Computed values

According to DFT-r2SCAN, Hf6PtBi (Pm-3) has a density of states at the Fermi level of 0.63 per eV per atom. According to r²SCAN+rVV10, In4AuBiSe8 (#160) has a linear pressure coefficient of E_g of 7.5 meV/GPa, a calculated band gap volume deformation potential of -0.47 eV, a calculated V(∂E_g^dir/∂V) of -1.24 eV and a bulk modulus of 63.0 GPa. According to r²SCAN+rVV10, aluminum silicon oxynitride glass (Si/(Al+Si) = 0.35, N/(N+O) = 0.5) (remark: a learned potential made the glass) has a glass-limit thermal conductivity at room temperature from Cahill's formula of 1.5 W/m·K, a κ_min (Cahill-Pohl, high-T limit) of 2.1 W/m·K, a compressional wave velocity of 8.80 km/s and a shear wave velocity of 4.98 km/s. According to DFT-PBEsol, LiIn3P2Se2 (P-4m2) has a bulk elastic modulus of 46 GPa. According to r²SCAN+rVV10, ZrGeTe3 (#62) has a C11 of 33.6 GPa, a C12 of 16.2 GPa, a C13 of 14.3 GPa, a C22 of 69.3 GPa, a C23 of 10.4 GPa and a C33 of 26.4 GPa. At the DFT-r2SCAN level, LiV3O12Te2 (#2) shows a vanadium 3d occupation number per atom of 2.9, an occupied V 3d band center relative to the valence band maximum of -3.50 eV, a tellurium 5s occupation number per atom of 1.4, an occupied Te 5s band center relative to the valence band maximum of -7.79 eV, a tellurium 5p occupation number per atom of 1.8 and an occupied Te 5p band center relative to the valence band maximum of -4.25 eV. At the DFT-HSE06 level, SrYCu2O5 (P4/mmm) shows a largest sphere-integrated Cu moment magnitude of 0.81 μB and a largest sphere-integrated O moment magnitude of 0.38 μB. According to r²SCAN with HSE06 band edges, F_O in double perovskite NbDySr2O6 (4e (0.18, 0.02, 0.27)) (remark: further charges may be stable; 4f levels left out) has a (1+/0) defect level above the top of the valence band of 4.22 eV. At the DFT-r2SCAN level, CaMg2Au2Zn2 (R-3m) shows a minimum Au–Zn interatomic distance of 2.60 angstrom, a minimum Mg–Au interatomic distance of 2.78 angstrom and a minimum Ca–Zn interatomic distance of 3.25 angstrom. At the r²SCAN+rVV10 level, IrSnSe4 (#12) (remark: metallic, and in good metals electrons carry most of the heat) shows a bulk-to-shear modulus ratio of 2.41, a longitudinal wave velocity of 3.19 km/s, a S-wave velocity V_S of 1.65 km/s, a mean sound velocity v_m of 1.84 km/s, a Debye temperature θ_D of 192 K and a minimum phonon thermal conductivity of 0.44 W/m·K. According to DFT-r2SCAN, gallium diffusion via vacancies in wurtzite GaN (-3 charge state) (remark: not checked against measurements) has a migration barrier for a nearest-neighbor hop of 3.18 Å of 2.19 eV. At the r²SCAN+rVV10 level, Ba2MgSb2 (Cmc21) shows a bulk-to-shear modulus ratio of 1.74, a longitudinal wave velocity of 3.49 km/s, a S-wave velocity V_S of 1.99 km/s, a mean sound velocity v_m of 2.21 km/s, a Debye temperature θ_D of 195 K and a minimum phonon thermal conductivity of 0.37 W/m·K. At the DFT-r2SCAN level, ScCo2NiC (P4/mmm) shows a reflectance at a wavelength of 450 nm of 44 %, a reflectance at a wavelength of 550 nm of 45 %, a reflectance at a wavelength of 633 nm of 44 % and a reflectance at a wavelength of 650 nm of 44 %. According to PBEsol with spin–orbit coupling, Ir5Sn7 (I4mm) has a SC gap of 0.16 meV, a relative spread of the superconducting gap of 55 %, a London length λ_L of 100 nm, a SC coherence length (ξ) of 250 nm, a γ (with electron-phonon mass enhancement) of 22 mJ/(K² mol of formula units) and a sum of the spin-up and spin-down DOS at the Fermi energy of 0.52 per eV per atom. According to DFT-r2SCAN, Ga4Ni2CoSc (#166) has a reflectance at a wavelength of 450 nm of 45 %, a reflectance at a wavelength of 550 nm of 48 %, a reflectance at a wavelength of 633 nm of 51 % and a reflectance at a wavelength of 650 nm of 51 %. At the r²SCAN+rVV10 level, C9H10NO9Sm (P-1) shows a minimum Sm–O interatomic distance of 2.32 angstrom. At the r²SCAN+rVV10 level, V5K3O14 (#2) shows a bulk elastic modulus of 24 GPa. According to DFT-r2SCAN, ZnCu2AsS4 (#121) has a minimum Cu–S interatomic distance of 2.28 angstrom, a minimum Zn–S interatomic distance of 2.34 angstrom and a minimum As–S interatomic distance of 2.39 angstrom. At the DFT-r2SCAN level, Ba11Zr5Sb6O33 (R3m) shows a ΔE_f of -2.83 eV per atom. At the DFT-r2SCAN level, Mn3Nb2Zr (#123) shows a Zr-4d N(E_F) per eV per Zr atom of 0.84, a Nb-4d N(E_F) per eV per Nb atom of 0.68 and a Mn-3d N(E_F) per eV per Mn atom of 0.68. According to r²SCAN+rVV10, the I-42d CuInSe2(110)/Fd-3m Ge(110) interface has a hole barrier from CuInSe2 into Ge of -0.44 eV. As measured, the interface of Ge with CuInSe2 has a valence band offset of 0.48 eV (Ge's edge is the higher, amorphous Ge on fractured CuInSe2, photoemission). At the r²SCAN+U+rVV10 level, CrAgTlCl6 (#5) shows an electron effective mass m* of 11.00 m_0. At the PBEsol with spin–orbit coupling level, C15 CaPt2 (Fd-3m) shows a SC gap of 0.10 meV, a London length λ_L of 57 nm, a SC coherence length (ξ) of 540 nm, a γ (with electron-phonon mass enhancement) of 8.3 mJ/(K² mol of formula units), a sum of the spin-up and spin-down DOS at the Fermi energy of 0.80 per eV per atom and a plasma frequency ω_p of 4.2 eV. At the r²SCAN+rVV10 level, TcCs2Cl2F4 (#12) shows a fluorine 2p occupation number per atom of 5.6 and an occupied F 2p band center relative to the valence band maximum of -3.87 eV.